Simulation summary

crystal  symmetry  method  result
Mg-Zr-Ni compound MgZrNi₂  Fm3̄m  EAM (force field)  volume of the conventional unit cell 256.1 Å³; number of formula units Z 4; volume per atom 16.01 Å³
sodium barium silver bromide (NaBa₂AgBr₆)  R3  PBEsol  unit-cell volume (hexagonal axes) 1004 Å³; number of atoms in the cell 30
3R-MoS2  R3m  rev-vdW-DF2  unit cell volume (hexagonal axes) 160.0 Å³; number of formula units Z 3
CNb₂Sn MAX phase  -  r2SCAN  unit cell volume 127.1 Å³; number of formula units Z 2
F₄H₂K₂MgZn  I4/mmm  r2SCAN  cell volume V 260.2 Å³; number of atoms in the cell 20
barium strontium titanium oxide (Ba₃Sr₂Ti₅O₁₅)  C2/m  r2SCANh  unit cell volume 615.5 Å³; number of formula units Z 2
ordered Sn₀.₇₅Ge₀.₂₅Te  R3m  r2SCAN+rVV10  volume of the unit cell (hexagonal axes) 748.3 Å³; number of atoms in the cell 24
BCu₂S₄Y  I4̄2m  HSE06  volume of the conventional unit cell 263.4 Å³; number of atoms in the cell 16; volume per atom 16.46 Å³
zinc rhodium oxide (ZnRhO₃)  R3̄  r2SCAN  volume of the unit cell (hexagonal axes, Z = 6) 316.2 Å³
In2VF6  C2/m  PBEsol  unit cell volume 292.2 Å³; number of atoms in the cell 18; volume per atom 16.23 Å³
Ca₂Cl₄FeTe  P3̄m1  r2SCAN+U+rVV10  unit cell volume 441.1 Å³; number of formula units Z 2
C₃Ge₃Si₄Sn₂  P3m1  r2SCAN  conventional cell volume (12 atoms) 211.3 Å³; volume per atom 17.61 Å³
hafnium sulfide (HfS₂)  P4₂/nmc  PBEsol+SOC  conventional cell volume (6 atoms) 117.9 Å³; volume per atom 19.65 Å³
thallium copper manganese telluride (Tl₂Cu₂MnTe₄)  C2/m  r2SCAN+rVV10  unit-cell volume 471.1 Å³; number of formula units Z 2; volume per atom 26.17 Å³
Ca2AuGaSe4  I-42m  r2SCAN  cell volume V (Z = 2) 473.7 Å³
strontium calcium tin oxide (Sr₂CaSnO)  P4/mmm  r2SCAN+rVV10  cell volume V (5 atoms) 126.6 Å³
Nb-Mo compound NbMo₃  Immm  HSE06  unit cell volume 254.7 Å³; number of atoms in the cell 16
chalcopyrite As₂CdSi  -  PBE  volume of the unit cell (Z = 4) 395.6 Å³
BaCuLaS₂Te  Cmcm  PBEsol  unit-cell volume 685.9 Å³; number of atoms in the cell 24; volume per atom 28.58 Å³
niobium titanium selenide (NbTiSe₄)  Cmmm  OFR2  unit cell volume 271.2 Å³; number of atoms in the cell 12
lithium beryllium tin arsenide (LiBe₇Sn₈As₁₆)  I4̄  r2SCANh  conventional cell volume 1434 Å³; number of formula units Z 2
thallium vanadium oxide (Tl₂VO₄)  P3̄m1  r2SCAN+U  unit cell volume 232.5 Å³; number of formula units Z 2
V-Fe-Co compound VFe₃Co₄  R3̄m  r2SCAN  unit cell volume (hexagonal axes, Z = 3) 278.4 Å³
Nd2Hg5  Ibam  r2SCAN  unit-cell volume (28 atoms) 712.9 Å³; volume per atom 25.46 Å³
FePt2Ni6  C2/m  EAM (force field)  volume of the unit cell (Z = 2) 207.6 Å³
Ti2W  I4/mmm  MACE-MPA-0 (machine-learned potential)  volume of the unit cell (6 atoms) 100.8 Å³; volume per atom 16.81 Å³
ordered Ta₂W₀.₅Mo₀.₅  P4/mmm  EAM (force field)  unit cell volume (6 atoms) 102.9 Å³
potassium iron zirconium oxide (KFeZr₂O₆)  P4/mmm  PBEsol  unit cell volume 134.4 Å³; number of atoms in the cell 10; volume per atom 13.44 Å³
Br₂Cs₂I₄InSc  P1̄  PBEsol  cell volume V 413.2 Å³; number of atoms in the cell 10
Sn2Pb3Si3  P3m1  LDA  unit cell volume (8 atoms) 237.9 Å³; volume per atom 29.74 Å³
MgP₄Si₂Zn  I4̄  r2SCAN  conventional cell volume 318.4 Å³; number of formula units Z 2; volume per atom 19.90 Å³
wurtzite CdTe  P63mc  PBEsol  unit-cell volume 135.5 Å³; number of formula units Z 2